Simulation summary

r2SCAN+rVV10 predicts that amorphous Si59Al30Zr11 oxide (remark: a learned potential made the glass; the cells have voids) has an amorphous limit of thermal conductivity (Cahill–Pohl) at 300 K of 1.0 W/(m K), a Cahill–Pohl κ_min(T → ∞) of 1.2 W/(m K), a P-wave velocity V_P of 5.80 km s⁻¹ and a transverse sound velocity of 3.31 km s⁻¹.
r2SCAN+rVV10 predicts that amorphous Ge9Se67S24 (remark: a learned potential made the glass; its conductivities tend to be high) has an amorphous limit of thermal conductivity (Cahill–Pohl) at 300 K of 0.24 W/(m K), a Cahill–Pohl κ_min(T → ∞) of 0.25 W/(m K), a P-wave velocity V_P of 2.06 km s⁻¹ and a transverse sound velocity of 1.11 km s⁻¹.
r2SCAN+rVV10 gives amorphous Si59Mg28Zr8Y5 oxynitride with 15% N (remark: a learned potential made the glass) an amorphous limit of thermal conductivity (Cahill–Pohl) at 300 K of 1.2 W/(m K), a Cahill–Pohl κ_min(T → ∞) of 1.5 W/(m K), a P-wave velocity V_P of 6.67 km s⁻¹ and a transverse sound velocity of 3.73 km s⁻¹.
r2SCAN+rVV10 predicts that non-crystalline Si64H27N9 (2.093 g/cm3) (remark: a learned potential made the glass) has an amorphous limit of thermal conductivity (Cahill–Pohl) at 300 K of 1.1 W/(m K), a Cahill–Pohl κ_min(T → ∞) of 1.3 W/(m K), a P-wave velocity V_P of 6.85 km s⁻¹ and a transverse sound velocity of 3.95 km s⁻¹.